Calculated properties

crystal & symmetry & case & functional & remark & result \\
\hline
MoRuBe & Ima2 & - & r2SCAN+rVV10 & - & G-modulus 145 GPa; Young's modulus 368 GPa \\
ThSiS & I4/mmm, no. 139 & - & HSE06 with spin–orbit coupling & - & intrinsic σ/τ along the a axis at 300 K 310 ×10¹⁸ per Ω m s; intrinsic σ/τ along the a axis at 600 K 320 ×10¹⁸ per Ω m s; intrinsic σ/τ along the a axis at 900 K 360 ×10¹⁸ per Ω m s; undoped conductivity σ along lattice vector c divided by scattering time τ at 300 K 23 ×10¹⁸ per Ω m s; undoped conductivity σ along lattice vector c divided by scattering time τ at 600 K 23 ×10¹⁸ per Ω m s; undoped conductivity σ along lattice vector c divided by scattering time τ at 900 K 24 ×10¹⁸ per Ω m s \\
LiFeO2 & Pna21 & - & derived from displacements and Berry phases for the dielectric response (r2SCAN+U) & - & average frequency of the IR-active modes 458 cm-1 \\
NiTa$_4$Ge & P4/mcc, no. 124 & - & r2SCAN & - & tantalum electric field gradient (V$_{zz}$) 12.4 ×10²¹ V/m²; asymmetry parameter of the electric field gradient at Ta 0.15; absolute value of eQV_zz/h at the tantalum nucleus 952 MHz; frequency of the uppermost Ta NQR line 203 MHz; nickel electric field gradient (V$_{zz}$) 7.67 ×10²¹ V/m²; asymmetry parameter of the electric field gradient at Ni 0.00 \\
I4/mmm TiGa3(112) on 4H SiC(11-20) & - & - & r2SCAN+rVV10 & this method failed a lab check: work of separation & ideal work of separation 2.72 J m⁻² \\
MoVTaO$_6$ & P$\bar{3}$1c, no. 163 & - & r2SCAN+U & - & density of states at the Fermi level with spin-orbit coupling 0.03 per eV per atom \\
Sn$_2$Be$_2$As$_3$P & C2, no. 5 & O at the P position (O$_{P}$), in the growth that favours it most & r2SCAN with HSE06 band edges & further charges may be stable & formation energy in the +1 charge state with the Fermi level at the valence band maximum 3.35 eV; formation energy in the 0 charge state with the Fermi level at the valence band maximum 3.56 eV; formation energy in the -1 charge state with the Fermi level at the valence band maximum 3.76 eV; formation energy in the -2 charge state with the Fermi level at the valence band maximum 4.94 eV; formation energy in the -3 charge state with the Fermi level at the valence band maximum 6.39 eV \\
Ti$_2$Mn$_2$O$_7$ & C2/m, no. 12 & - & r2SCAN+U shifted to the HSE06 gap & - & long-wavelength refractive index 2.23; high-frequency dielectric constant 4.96; real part of the complex refractive index at 589 nm 3.12; static electronic birefringence 0.447; birefringence at 589 nm 2.259; direct absorption edge (α = 1 μm⁻¹) 2.09 eV \\
MgAg$_2$GeTe$_4$ & I$\bar{4}$2m, no. 121 & - & r2SCAN+rVV10 & - & Ag RMS displacement per axis at 0 K 0.055 Å; Mg RMS displacement per axis at 0 K 0.066 Å; Ge RMS displacement per axis at 0 K 0.045 Å; Te RMS displacement per axis at 0 K 0.044 Å \\
TaZr$_2$ScC$_4$ & P2/m, no. 10 & - & r2SCAN & - & Sc 3d PDOS at E$_F$ (states/eV/Sc atom) 0.070; Zr 4d PDOS at E$_F$ (states/eV/Zr atom) 0.091; Ta 5d PDOS at E$_F$ (states/eV/Ta atom) 0.11; C 2p PDOS at E$_F$ (states/eV/C atom) 0.17 \\
In$_2$Li$_2$SiSe$_6$ & Cc, no. 9 & H interstitial defect (H$_{i}$) & HSE06 & - & (-1/+1) thermodynamic transition level above the valence band edge 2.05 eV; (-1/+1) thermodynamic transition level below the conduction band edge 0.40 eV \\
glassy cobalt-scandium-boron (71 at.% Co, 8 at.% Sc and 21 at.% B) & - & - & r2SCAN & a learned potential made the glass & density 7.537 g cm⁻³; E$_{form}$ -0.054 eV atom⁻¹ \\
Al$_2$TiZr & P4/mmm, no. 123 & - & r2SCAN & - & plasma frequency 4.75 eV; rms electron group velocity at E$_F$ 4.39 ×10⁵ m/s; ρλ 10.2 ×10⁻¹⁶ Ω m²; plasma frequency along the direction where it is lowest 4.02 eV; largest principal value of ω$_p$ 5.08 eV; electrical resistivity times electron mean free path (ρ·λ) for transport along the best axis 8.92 ×10⁻¹⁶ Ω m² \\
alpha-LiUO2(PO4) & P-1 & - & r2SCAN & - & 11 component of the elastic stiffness tensor in Voigt notation 76.3 GPa; 12 component of the elastic stiffness tensor in Voigt notation 26.1 GPa; 13 component of the elastic stiffness tensor in Voigt notation 50.9 GPa; 22 component of the elastic stiffness tensor in Voigt notation 73.2 GPa; 23 component of the elastic stiffness tensor in Voigt notation 52.8 GPa; 33 component of the elastic stiffness tensor in Voigt notation 114 GPa \\
InAuZn$_2$Te$_4$ & I$\bar{4}$2m, no. 121 & - & r2SCAN & - & volume 30.9 A^3/atom \\
MoMnBa$_2$O$_6$ & Fm$\bar{3}$m, no. 225 & - & r2SCAN & doubtful & incompressibility 135 GPa \\
Pt$_2$HfMg & Fm$\bar{3}$m, no. 225 & - & r2SCAN & - & volume 16.9 A^3/atom \\
ZnTiZrHf & P4mm, no. 99 & - & r2SCAN & - & product of resistivity and electron mean free path along the least favourable axis 21.7 ×10⁻¹⁶ Ω m² \\
Zn$_2$LaCa$_2$Si$_2$ & R$\bar{3}$m, no. 166 & - & r2SCAN+rVV10 & - & Ca 3d PDOS at E$_F$ (states/eV/Ca atom) 0.64; La 5d PDOS at E$_F$ (states/eV/La atom) 1.10; La 4f PDOS at E$_F$ (states/eV/La atom) 0.071; Zn 3d PDOS at E$_F$ (states/eV/Zn atom) 0.010; Si 3p PDOS at E$_F$ (states/eV/Si atom) 0.12 \\
Fe4Ti2O9 & Cc & - & HSE06 & - & largest absolute integrated magnetization in any Fe atomic sphere 3.96 μ_B; largest absolute integrated magnetization in any O atomic sphere 0.14 μ_B \\
NaGaH$_4$ (sodium tetrahydrogallate) & I4$_1$/a, no. 88 & - & r2SCAN & - & density 2.29 g cm⁻³; ΔE vs. competing phases 9 meV atom⁻¹; atomisation energy per atom 2.37 eV atom⁻¹ \\
BiInPd$_4$ & C2/m, no. 12 & - & r2SCAN & - & G-modulus 20.7 GPa; Young's modulus 59.0 GPa; Poisson's ratio 0.42; density 11.7 g cm⁻³; inverse volume compressibility 125 GPa; Ranganathan–Ostoja-Starzewski anisotropy index 4.7 \\
Si5GeSn4 & I-4m2 & at 4 GPa & HISS+SOC & - & calculated minimum vertical band gap 0.951 eV \\
Pt$_3$RhIr$_2$Ti$_2$ & Fmmm, no. 69 & - & r2SCAN & - & calculated bandgap 0.00 eV \\